DFT results

Y2Ru3Al (space group P6_3/mmc, No. 194) | r²SCAN | heat of formation: -0.47 eV/atom
CaEuV2O6 (space group Pmn2_1, No. 31) | r²SCAN+U | heat of formation: -2.99 eV/atom
CuBS2 (space group P-42m, No. 111) | r²SCAN | heat of formation: -0.25 eV/atom
K4Cu2SbAs (space group Amm2, No. 38) | r²SCAN+rVV10 | heat of formation: -0.42 eV/atom
diiridium trisulfide (Ir2S3) (space group Pbcn, No. 60) | vdW-DF-cx | heat of formation: -0.44 eV/atom; vs observed: formation enthalpy -234 kJ/mol
MnFeSi (space group Pnma) | r²SCAN | heat of formation: -0.35 eV/atom
Ba0.108Sr0.892O (space group Fm-3m), random alloy | r²SCAN | heat of formation: -2.94 eV/atom
WNbCN (space group P4/mmm, No. 123) | PET-OMat-S (machine-learned potential) | heat of formation: -0.21 eV/atom
BiScWO6 (space group P-31c) | r²SCAN | heat of formation: -2.48 eV/atom
CmAt2 (space group R3m, No. 160) | r²SCAN+rVV10 | heat of formation: -1.16 eV/atom
Ti2WSi2 (space group P4/mbm, No. 127) | AM05 | heat of formation: -0.77 eV/atom
AcAuGa6 (space group P4/mmm, No. 123) | r²SCAN | heat of formation: -0.47 eV/atom
Li5PS4F2 (space group Amm2, No. 38) | r²SCAN | heat of formation: -1.72 eV/atom
Ti4RuGe (space group F-43m, No. 216) | r²SCAN | heat of formation: -0.40 eV/atom
Ca2SnSb2 (space group Immm, No. 71) | r²SCAN | heat of formation: -0.78 eV/atom
Ti5Co2NiC5 (space group P4/mmm, No. 123) | r²SCAN | heat of formation: -0.67 eV/atom
ScMgAu2Si2 (space group P-6m2, No. 187) | r²SCAN | heat of formation: -0.61 eV/atom
AmZnSbO (space group P4/nmm, No. 129) | r²SCAN | heat of formation: -1.60 eV/atom
Zn5S3Se2 (space group C2, No. 5) | PBEsol | heat of formation: -0.76 eV/atom
Ti4CN3 (space group C2/m, No. 12) | r²SCAN | heat of formation: -1.73 eV/atom
CaAgZn (space group Pnma) | r²SCAN | heat of formation: -0.30 eV/atom
zinc orthosilicate (Zn2SiO4) (space group R-3, No. 148) | HSE06 | heat of formation: -2.18 eV/atom; vs observed: formation enthalpy -1644 kJ/mol (willemite, 298 K)
Mg2Cd3ZnTe6 (space group P-4m2, No. 115) | PET-MAD-S 1.6 (machine-learned potential) | heat of formation: -0.75 eV/atom
Cs3AgF4 (space group Immm, No. 71) | PBEsol | heat of formation: -2.21 eV/atom
Tl2TeS8 (space group P-1, No. 2) | r²SCAN+rVV10 | heat of formation: -0.07 eV/atom
SrCuSn (space group P4/nmm, No. 129) | WC (remark: doubtful: it includes the strain energy of another functional's geometry) | heat of formation: -0.45 eV/atom
Li3CeNp2S6 (space group C2/m, No. 12) | r²SCAN | heat of formation: -1.95 eV/atom
Ti3AuO (space group Cmcm) | r²SCAN | heat of formation: -1.38 eV/atom
CuAgAl2S2Te2 (space group C2, No. 5), 50% unlike-species pairs, P1 ordering | AM05 (remark: doubtful: it includes the strain energy of another functional's geometry) | heat of formation: -0.44 eV/atom
AlInS2 (space group R-3m, No. 166) | PBEsol | heat of formation: -0.79 eV/atom
Sc2PtIn (space group P4/mmm, No. 123) | r²SCAN | heat of formation: -0.92 eV/atom
SrCa3Ag6Ga2 (space group R3m, No. 160) | WC (remark: doubtful: it includes the strain energy of another functional's geometry) | heat of formation: -0.33 eV/atom